Simulation summary

self-consistent phonons (a learned potential corrected by r2SCAN, on DFT's structure as the potential relaxed it when warm) gives SmS [Fm-3m, #225] (temperature: 300) a vibrational entropy at 300 K by SCPH in a potential corrected to r2SCAN of 67.2 J/(mol K), a temperature from which it is stable by SCPH in a potential corrected to r2SCAN of 0.0 K and an anharmonicity σ, without zero-point motion, at 300 K by SCPH in a potential corrected to r2SCAN of 0.20. Experiment gives it a standard entropy of 81.2 J/(mol K) (cubic, 298 K). self-consistent phonons (a learned potential corrected by r2SCAN, on DFT's structure as the potential relaxed it when warm) gives TaBa2O4 [I4/mmm, #139] (temperature: 300) a vibrational entropy at 300 K by SCPH in a potential corrected to r2SCAN of 185.5 J/(mol K), a temperature from which it is stable by SCPH in a potential corrected to r2SCAN of 0.0 K and an anharmonicity σ, without zero-point motion, at 300 K by SCPH in a potential corrected to r2SCAN of 0.21.